HSE06 predicts that K2Ni(H2P2O7)2·2H2O (space group P-1) has a largest sphere-integrated Ni moment magnitude of 1.76 μ_B.